With r2SCAN, we obtain for Ba2Ag3InSn4 (space group P-4m2) a Ba-site Vzz of 3.91 ×10²¹ V/m², an EFG asymmetry parameter η at the Ba site of 0.80, a Ba quadrupolar coupling magnitude of 22.3 MHz, a maximum barium nuclear quadrupole resonance (NQR) frequency of 12.3 MHz, an In-site Vzz of -6.35 ×10²¹ V/m² and an EFG asymmetry parameter η at the In site of 0.00.